First-principles data

compound  space group  theory  result
GaAl3Mg2O8  Cm  DFT (r2SCAN)  unit cell volume (28 atoms) 244.5 Å³; volume per atom 8.733 Å³
HGaO2  Pnnm  DFT (PBEsol)  cell volume V 61.71 Å³; number of atoms in the cell 8
MoCo2Ni  I-4m2  DFT (r2SCAN)  cell volume V 93.63 Å³; number of atoms in the cell 8
ThLi2Br2I4  C2/m  PET-MAD-S 1.6 (machine-learned potential)  volume of the conventional unit cell 759.5 Å³; number of atoms in the cell 18; volume per atom 42.19 Å³
MoTiSSe3  P3m1  HSE06+D3(BJ)  volume of the conventional unit cell 114.4 Å³; number of atoms in the cell 6
C8H16N2O8S2  P21/c  r²SCAN+rVV10  unit cell volume (Z = 2) 667.4 Å³
YGeRuO6  P-31c  DFT (r2SCAN)  conventional cell volume (Z = 2) 213.5 Å³; volume per atom 11.86 Å³
UNi4Sn  F-43m  DFT (PBEsol)  unit-cell volume 335.0 Å³; number of atoms in the cell 24